DFT results

PET-OMat-S (machine-learned potential) run on CCrMo (No. 156) finished: volume of the unit cell = 101.4 Å³, number of atoms in the cell = 9